DFT results

trigonal Ni2Ga2Si (P-3m1, No. 164) by SCAN+rVV10 → average DOS within approximately ±0.2 eV of the Fermi level 0.224 states/eV per atom
trigonal Y2ZrC3 (P-3m1, No. 164), with the lattice vectors of Y2ZrN3 by r²SCAN → average DOS within approximately ±0.2 eV of the Fermi level 0.551 states/eV per atom
rhombohedral SrNiCuGa (R3m, No. 160) by r²SCAN → average DOS within approximately ±0.2 eV of the Fermi level 0.508 states/eV per atom, average band velocity magnitude at E_F 5.766 10⁵ m/s
rhombohedral Ti2V2C3 (R3m, No. 160), at 3 GPa by GGA-PBEsol → average DOS within approximately ±0.2 eV of the Fermi level 0.480 states/eV per atom
trigonal indium(I) sulfide (In2S) (P-3m1, No. 164) by r²SCAN-L → average DOS within approximately ±0.2 eV of the Fermi level 0.284 states/eV per atom, average band velocity magnitude at E_F 7.485 10⁵ m/s
orthorhombic TaMo5 (Cmmm, No. 65), under biaxial strain of +2% in the (001) plane, other dimensions fixed by LDA → average DOS within approximately ±0.2 eV of the Fermi level 0.534 states/eV per atom
orthorhombic TiNbCo5Pt (Pmm2, No. 25) by LDA (remark: doubtful: the average over energy may be far from the value at the Fermi level itself, and can even change the other way) → average DOS within approximately ±0.2 eV of the Fermi level 0.999 states/eV per atom
tetragonal Fe2WCSn (P4/mmm, No. 123) by LDA → average DOS within approximately ±0.2 eV of the Fermi level 0.983 states/eV per atom, spin polarization ratio near the Fermi energy -24.16 %, largest atomic spin magnetic moment 1.225 μB
monoclinic ZrMoSnS6 (Cm, No. 8) by optB88-vdW (remark: doubtful) → average DOS within approximately ±0.2 eV of the Fermi level 0.409 states/eV per atom
cubic AgCuAl6 (Fm-3m, No. 225) by GGA-PBEsol (remark: doubtful) → average DOS within approximately ±0.2 eV of the Fermi level 0.411 states/eV per atom
orthorhombic Hf4FeCu3 (Pmmm, No. 47), (001) in-plane biaxial strain of +0.8% by GGA-PBEsol → average DOS within approximately ±0.2 eV of the Fermi level 0.992 states/eV per atom, elastic strain energy 1.351 meV atom⁻¹, mean in-plane normal stress in the tension-positive convention 1.798 GPa
rhombohedral Co2FeNiS6 (R3, No. 146), uniaxial strain ∥ [0001]: +1.5% by r²SCAN → average DOS within approximately ±0.2 eV of the Fermi level 0.303 states/eV per atom
monoclinic Hf2CN (C2/m, No. 12) by r²SCAN → average DOS within approximately ±0.2 eV of the Fermi level 0.207 states/eV per atom
FeCo4, slab cut parallel to the (0001) plane, approx. thickness: 8 Å, orientation: {111} (parent cubic basis), substitution: Ni for outermost Co by r²SCAN → average DOS within approximately ±0.2 eV of the Fermi level 0.880 states/eV per atom, spin polarization ratio near the Fermi energy -61.96 %, largest atomic spin magnetic moment 2.893 μB
orthorhombic Li7Cu (Cmmm, No. 65) by OFR2 → average DOS within approximately ±0.2 eV of the Fermi level 0.379 states/eV per atom
SiCAs2 (Pmn21) by rev-vdW-DF2 → average DOS within approximately ±0.2 eV of the Fermi level 0.091 states/eV per atom
hexagonal Ta4Cr3 (P6/mmm, No. 191) by LDA → average DOS within approximately ±0.2 eV of the Fermi level 0.808 states/eV per atom
tetragonal Pd2CuAl(100) slab (I4/mmm, No. 139), slab thickness = 10.0 Å by r²SCAN → average DOS within approximately ±0.2 eV of the Fermi level 0.355 states/eV per atom
YAuInAl4 (P4/mmm), on the lattice of YRhInAl4 by GGA-PBEsol → average DOS within approximately ±0.2 eV of the Fermi level 0.302 states/eV per atom
ZrNbV2N4 (Pmm2) by GGA-PBEsol → average DOS within approximately ±0.2 eV of the Fermi level 0.468 states/eV per atom, Hill-averaged shear modulus G_H 183.5 GPa, Hill-averaged Young's modulus 461.1 GPa, Poisson's ratio (Voigt–Reuss–Hill average) 0.256, v_L (polycrystal) 8.746 km/s, polycrystalline shear wave velocity 5.006 km/s
orthorhombic Cr2MoCo5 (Cmmm, No. 65) by GGA-PBEsol → average DOS within approximately ±0.2 eV of the Fermi level 1.212 states/eV per atom, Hill-averaged shear modulus G_H 137.0 GPa, Hill-averaged Young's modulus 354.4 GPa, Poisson's ratio (Voigt–Reuss–Hill average) 0.293, v_L (polycrystal) 7.037 km/s, polycrystalline shear wave velocity 3.809 km/s
monoclinic Ba2Ag2TiSe4S (Cm, No. 8), with the lattice vectors of Ba2Ag2ZrSe4S by optB88-vdW → average DOS within approximately ±0.2 eV of the Fermi level 0.121 states/eV per atom
tetragonal Pt5ZnSi (P4/mmm, No. 123) by HISS+SOC (remark: doubtful) → average DOS within approximately ±0.2 eV of the Fermi level 0.381 states/eV per atom
A15 Ti3Ir by BEEF-vdW → average DOS within approximately ±0.2 eV of the Fermi level 1.426 states/eV per atom
hexagonal Mo2Ru3Ni (P-6m2, No. 187), shear strain of +2.25% between the [11-20] and [1-100] directions by r²SCAN → average DOS within approximately ±0.2 eV of the Fermi level 0.976 states/eV per atom, spin polarization ratio near the Fermi energy -15.08 %, largest atomic spin magnetic moment 0.629 μB
TiRhPtCu (Pmmm), at 4.5 GPa by HSE → average DOS within approximately ±0.2 eV of the Fermi level 0.143 states/eV per atom
orthorhombic CaHg (Cmcm, No. 63), with the lattice vectors of CaZn by AM05 → average DOS within approximately ±0.2 eV of the Fermi level 0.756 states/eV per atom, average band velocity magnitude at E_F 4.529 10⁵ m/s
cubic ZnNi2Sb (Fm-3m, No. 225) by GGA-PBEsol → average DOS within approximately ±0.2 eV of the Fermi level 0.353 states/eV per atom, average band velocity magnitude at E_F 6.902 10⁵ m/s, Hill-averaged shear modulus G_H 29.74 GPa, Hill-averaged Young's modulus 83.69 GPa, elastic tensor component C11 169.9 GPa, elastic tensor component C12 140.2 GPa
tetragonal MnCuAl2 (P4/mmm, No. 123) by GGA-PBEsol → average DOS within approximately ±0.2 eV of the Fermi level 0.477 states/eV per atom, average band velocity magnitude at E_F 4.423 10⁵ m/s, spin polarization ratio near the Fermi energy -0.13 %, largest atomic spin magnetic moment 2.150 μB
rhombohedral tantalum diselenide (TaSe2) (R-3m, No. 166), (0001) in-plane biaxial strain of +1% by rVV10 → average DOS within approximately ±0.2 eV of the Fermi level 0.609 states/eV per atom, average band velocity magnitude at E_F 4.460 10⁵ m/s, elastic strain energy 1.990 meV atom⁻¹, mean in-plane normal stress in the tension-positive convention 1.303 GPa
cubic ScCo2Pb (Fm-3m, No. 225) by r²SCAN+rVV10 → average DOS within approximately ±0.2 eV of the Fermi level 0.648 states/eV per atom, average band velocity magnitude at E_F 3.388 10⁵ m/s, spin polarization ratio near the Fermi energy -23.73 %, largest atomic spin magnetic moment 1.031 μB
tetragonal YZrAs(100) slab (I4/mmm, No. 139), slab thickness = 4.0 Å by r²SCAN+D3(BJ) → average DOS within approximately ±0.2 eV of the Fermi level 1.343 states/eV per atom